formula & symmetry & functional & unscreened plasma energy of free electrons [eV] & least unscreened plasma energy over polarisations [eV] & lowest plasmon [eV] & plasmonic quality −ε1/ε2 at 633 nm & sunlight absorbed by an opaque piece [%] & daylight through a 10 nm film [%] \\
\hline
Ag-In-Ga compound Ag6In5Ga & Immm, #71 & DFT-r2SCAN & 8.38 & 7.64 & 10.02 & 1.4 & 16 & 24 \\